Simulation summary

We ran hybrid DFT (HSE06) on SrCu2GeS4 (#121) and found that its volume of the conventional unit cell is 330.3 Å³ and its number of formula units Z is 2.
When Pt is calculated with DFT (PBEsol), the volume of the conventional unit cell is 60.08 Å³, the number of atoms in the cell is 4 and the volume per atom is 15.02 Å³.
When the molybdenum technetium boride MoTc2B (#63) is calculated with DFT (r2SCAN), the volume of the conventional unit cell is 197.4 Å³ and the number of formula units Z is 4.
We ran DFT (PBEsol) on the magnesium platinum zinc boride Mg2Pt4Zn2B (#139) and found that its volume of the conventional unit cell is 257.9 Å³ and its number of formula units Z is 2.
We ran DFT (r2SCAN) on intermetallic CaPd12Bi3 (#123) and found that its volume of the conventional unit cell is 274.9 Å³ and its number of formula units Z is 1.
We ran r2SCAN+SOC on Fr4Br3I (#65) and found that its volume of the conventional unit cell is 871.4 Å³ and its number of formula units Z is 2.
We ran DFT (r2SCAN) on LiBiTeO6 (#74) and found that its volume of the conventional unit cell is 555.0 Å³ and its number of formula units Z is 4.
We ran PBE+D3(BJ) on CuSe (P4/nmm) and found that its volume of the conventional unit cell is 72.07 Å³ and its number of formula units Z is 2.
When Be2Si2Bi3Sb (C2) is calculated with r2SCAN50+SOC, the volume of the conventional unit cell is 407.5 Å³, the number of atoms in the cell is 16 and the volume per atom is 25.47 Å³.
When KTlCl4 (I41/a) is calculated with r2SCAN+rVV10, the volume of the conventional unit cell (Z = 4) is 707.0 Å³.
We ran r2SCAN+U on BiCuO2 (R-3m) and found that its volume of the conventional unit cell (hexagonal axes, Z = 3) is 206.6 Å³.
We ran hybrid DFT (HSE06) on Cs4Ca2TeS3 (#8) and found that its volume of the conventional unit cell is 829.1 Å³ and its number of atoms in the cell is 20.
We ran r2SCAN+D4 on SbSI (P-3m1) and found that its volume of the conventional unit cell (6 atoms) is 187.0 Å³ and its volume per atom is 31.17 Å³.
When the molybdenum iridium silicide MoIrSi (#216) is calculated with PET-OMat-S (machine-learned potential), the volume of the conventional unit cell (12 atoms) is 200.7 Å³ and the volume per atom is 16.73 Å³.
When the indium aluminum telluride InAl3Te4 (#186) is calculated with rev-vdW-DF2, the volume of the conventional unit cell (16 atoms) is 518.8 Å³ and the volume per atom is 32.43 Å³.
We ran PET-OMAD-S+D3(BJ) (machine-learned potential) on Zn2SSe (#5) and found that its volume of the conventional unit cell is 161.0 Å³, its number of formula units Z is 2 and its volume per atom is 20.12 Å³.
We ran PET-OMAD-S (machine-learned potential) on the hafnium niobium nitride Hf2NbN3 (#139) and found that its volume of the conventional unit cell is 133.3 Å³ and its number of atoms in the cell is 12.
When Mg3BN3 (#123) is calculated with r2SCANh, the volume of the conventional unit cell is 73.94 Å³ and the number of atoms in the cell is 7.
When the scandium chromium nitride Sc3CrN4 (#221) is calculated with DFT (PBE), the volume of the conventional unit cell is 86.56 Å³ and the number of formula units Z is 1.
We ran DFT (PBE) on Cu and found that its volume of the conventional unit cell is 48.00 Å³ and its number of atoms in the cell is 4.
We ran r2SCAN+D4 on C26H16O2 (#13) and found that its volume of the conventional unit cell is 826.9 Å³ and its number of atoms in the cell is 88.
When GaAlPSb (#160) is calculated with PET-OMat-S+D3(BJ) (machine-learned potential), the volume of the conventional unit cell (hexagonal axes, 12 atoms) is 290.3 Å³ and the volume per atom is 24.19 Å³.
When intermetallic CaAu8Ga2 (#12) is calculated with DFT (r2SCAN), the volume of the conventional unit cell is 404.8 Å³ and the number of atoms in the cell is 22.
We ran hybrid DFT (HSE06) on Sc2SbSe (#123) and found that its volume of the conventional unit cell (Z = 1) is 91.28 Å³ and its volume per atom is 22.82 Å³.
When Ge2SiN4 (I-42d) is calculated with DFT (PBEsol), the volume of the conventional unit cell is 299.6 Å³, the number of formula units Z is 4 and the volume per atom is 10.70 Å³.
When intermetallic U2Ru2Sn (#127) is calculated with DFT (r2SCAN), the volume of the conventional unit cell (10 atoms) is 196.4 Å³.
We ran DFT (PBE) on Nb8AsP7 (C2) and found that its volume of the conventional unit cell (32 atoms) is 517.7 Å³.
We ran PET-OMAD-S (machine-learned potential) on intermetallic Au2In3Ag (#160) and found that its volume of the conventional unit cell (hexagonal axes, 18 atoms) is 403.7 Å³.
When Ta2WTe3S3 (#8) is calculated with optPBE-vdW, the volume of the conventional unit cell (18 atoms) is 431.1 Å³ and the volume per atom is 23.95 Å³.
When Zr2SiGe (Immm) is calculated with DFT (r2SCAN), the volume of the conventional unit cell (8 atoms) is 150.8 Å³ and the volume per atom is 18.86 Å³.
When the aluminum selenide AlSe (#194) is calculated with DFT (LDA), the volume of the conventional unit cell (4 atoms) is 92.26 Å³.
When Al4NP3 (R3m) is calculated with DFT (r2SCAN), the volume of the conventional unit cell (hexagonal axes) is 428.3 Å³ and the number of formula units Z is 3.